Calculated properties

crystal & functional & remark & result \\
\hline
In$_{0.5625}$Ga$_{0.4375}$As/In$_{0.9375}$Al$_{0.0625}$As$_{0.5}$P$_{0.5}$ heterojunction on InP(001) & HSE06 + SOC & - & CBM of In$_{0.9375}$Al$_{0.0625}$As$_{0.5}$P$_{0.5}$ relative to In$_{0.5625}$Ga$_{0.4375}$As 0.178 eV; VBM of In$_{0.5625}$Ga$_{0.4375}$As relative to In$_{0.9375}$Al$_{0.0625}$As$_{0.5}$P$_{0.5}$ 0.193 eV; computed energy gap of In$_{0.5625}$Ga$_{0.4375}$As 0.601 eV; computed energy gap of In$_{0.9375}$Al$_{0.0625}$As$_{0.5}$P$_{0.5}$ 0.972 eV \\
Al$_{0.3125}$Ga$_{0.6875}$P/GaP heterojunction on Al$_{0.3125}$Ga$_{0.6875}$P(001) & HSE06 + SOC & - & CBM of GaP relative to Al$_{0.3125}$Ga$_{0.6875}$P 0.157 eV; VBM of Al$_{0.3125}$Ga$_{0.6875}$P relative to GaP -0.194 eV; computed energy gap of Al$_{0.3125}$Ga$_{0.6875}$P 2.232 eV; computed energy gap of GaP 2.195 eV \\
InAs$_{0.6875}$Sb$_{0.3125}$/Al$_{0.1875}$Ga$_{0.8125}$Sb heterojunction on GaSb(110) & HSE06 + SOC & a layer has next to no gap & CBM of Al$_{0.1875}$Ga$_{0.8125}$Sb relative to InAs$_{0.6875}$Sb$_{0.3125}$ 0.915 eV; VBM of InAs$_{0.6875}$Sb$_{0.3125}$ relative to Al$_{0.1875}$Ga$_{0.8125}$Sb -0.154 eV; computed energy gap of InAs$_{0.6875}$Sb$_{0.3125}$ 0.041 eV; computed energy gap of Al$_{0.1875}$Ga$_{0.8125}$Sb 0.802 eV \\